DFT results

crystal; symmetry; functional; r2SCAN energy change on adsorption of H₂S without dissociation [eV]
(001)-oriented MnNiSn surface; Cmcm; r²SCAN; -0.61